We ran DFT (r2SCAN) on scheelite-type zirconium orthogermanate and found that its ionisation energy of a hydrogen-like donor is 118.92 meV, its a_B* of a hydrogen-like donor is 3.6 Å and its total (electronic + ionic) dielectric constant ε_0 for screening of a point charge is 17.1.